Crystal	Symmetry	Theory	Remark	Result
GeInTe$_{3}$	P$\bar{3}$1m	rVV10	-	volume of the conventional unit cell (10 atoms) 329.8 Å³
Bi2O2Se	I4/mmm	LDA	-	volume of the conventional unit cell (Z = 2) 176.9 Å³; volume per atom 17.69 Å³
rubidium dysprosium sulfide (RbDyS$_{2}$)	R$\bar{3}$m	r²SCAN+rVV10	-	volume of the conventional unit cell (hexagonal axes) 322.6 Å³; number of formula units Z 3
barium gallate	Pna2$_{1}$	r²SCANh	-	volume of the conventional unit cell 860.7 Å³; number of formula units Z 8
YCuSn intermetallic	P6$_{3}$mc	HISS+SOC	-	volume of the conventional unit cell (Z = 2) 129.3 Å³
Mn4FePt3	Pmmm	SevenNet-l3i5 (machine-learned potential)	doubtful: it relaxed to a cell whose proportions differ from the given one's by over 8%	volume of the conventional unit cell 114.8 Å³; number of atoms in the cell 8
cesium copper palladium chloride (CsCu$_{2}$PdCl$_{8}$)	C2/m	r²SCAN+rVV10	-	volume of the conventional unit cell 613.7 Å³; number of formula units Z 2
MnFe	P4/mmm	AM05	doubtful	volume of the conventional unit cell (Z = 1) 20.02 Å³